Calculated properties

r2SCAN run on Ag3AsCl2F6 (space group C2/m) finished: volume = 17.3 Å³/atom
HSE06 run on BaF8O2V2 (space group I-42d) finished: computed least direct gap = 5.85 eV, density = 1.64 g/cm³, energy above competing phases = 45 meV/atom
r2SCAN+SOC run on BiO8P2Sc (space group P-3m1) finished: r2SCAN gap with the coupling = 3.18 eV
WC run on Pt (platinum), (111)-cut slab, about 9 Å thick, with Ni for the outermost Pt finished: magnetic moment = 0.58 μB/atom
rVV10 run on alpha-oxygen (space group C2/m), at 3 GPa finished: lowest optical phonon at the zone centre (negative if imaginary) = 46.76 cm⁻¹
EAM (force field) run on Au6Ni (space group R-3m) finished: volume = 16.4 Å³/atom
r2SCAN with HSE06 band edges run on Mg2SiO4 (space group Fd-3m), interstitial O (remark: further charges may be stable) finished: unpaired electrons (charge +1) = 1, unpaired electrons (charge 0) = 0.00, unpaired electrons (charge -2) = 0.00
r2SCAN run on In4RhSc5 (space group P4/mmm) finished: states at the Fermi level per eV per atom of its element (Sc 3d) = 0.70, states at the Fermi level per eV per atom of its element (Rh 4d) = 0.51, states at the Fermi level per eV per atom of its element (In 5s) = 0.019, states at the Fermi level per eV per atom of its element (In 5p) = 0.19